r2SCAN with HSE06 band edges predicts that F on S's site in Hf2N2S (Immm) has a zero phonon line (hole capture at charge 0) of 2.45 eV, a relaxation energy (hole capture at charge 0) of 0.77 eV, a mean phonon energy (hole capture at charge 0) of 40 meV, a lower bound on the Huang Rhys factor (hole capture at charge 0) of 19.3, a classical barrier to nonradiative capture (hole capture at charge 0) of 0.91 eV and an emission peak if radiative (hole capture at charge 0) of 1.67 eV.
r2SCAN + spin-orbit coupling predicts that the Y-Zr-Co compound Y2ZrCo9 (R-3m) has a magnetic anisotropy constant of 1.67 MJ/m³, a magnetic anisotropy energy of 0.20 meV per magnetic atom, a magnetic anisotropy field of 5.2 T, a magnetic hardness parameter of 1.80, a bound on the energy product of 128 kJ/m³ and a spin magnetisation of 0.80 T.